Calculated properties

At the SevenNet-l3i5 (machine-learned potential) level, BaCdF4 (Cmc21) shows a volume of the conventional unit cell (Z = 4) of 435.1 Å³ and a volume per atom of 18.13 Å³. According to r2SCAN meta-GGA, CsCo$_{2}$As$_{2}$ (I4/mmm, #139) has a volume of the conventional unit cell of 214.7 Å³ and a number of formula units Z of 2. According to r2SCAN meta-GGA, Mg2ZnIn (Imm2) has a volume of the conventional unit cell (Z = 2) of 167.0 Å³ and a volume per atom of 20.87 Å³. According to r2SCAN meta-GGA, Sc$_{6}$Mn$_{2}$Bi (Immm, #71) has a volume of the conventional unit cell (Z = 4) of 801.7 Å³. At the r2SCAN meta-GGA level, Ba2Ni3Ge2 (Pmma) shows a volume of the conventional unit cell of 298.5 Å³, a number of formula units Z of 2 and a volume per atom of 21.32 Å³. At the r2SCAN+rVV10 level, Th$_{2}$OsSn (Fm$\bar{3}$m, #225) shows a volume of the conventional unit cell of 404.3 Å³, a number of formula units Z of 4 and a volume per atom of 25.27 Å³. According to SevenNet-l3i5 (machine-learned potential), LaMg$_{2}$Si$_{2}$ (I4/mmm, #139) has a volume of the conventional unit cell (Z = 2) of 216.6 Å³ and a volume per atom of 21.66 Å³. According to r2SCAN meta-GGA, CaYCo (C2/m, #12) has a volume of the conventional unit cell of 328.6 Å³, a number of atoms in the cell of 12 and a volume per atom of 27.38 Å³. According to PET-OMAD-S (machine-learned potential), Ge$_{3}$Si (Cm, #8) has a volume of the conventional unit cell of 351.3 Å³ and a number of formula units Z of 4. According to vdW-DF2, Ti3InN (Pm-3m) has a volume of the conventional unit cell of 78.84 Å³ and a number of atoms in the cell of 5. According to DFT (PBE), ordered W$_{0.6}$Mo$_{0.4}$ (C2/m, #12) has a volume of the conventional unit cell of 159.8 Å³, a number of atoms in the cell of 10 and a volume per atom of 15.98 Å³. According to r2SCAN+D3(BJ), C7H4NiO2S7 (C2/c) has a volume of the conventional unit cell (Z = 4) of 1252 Å³.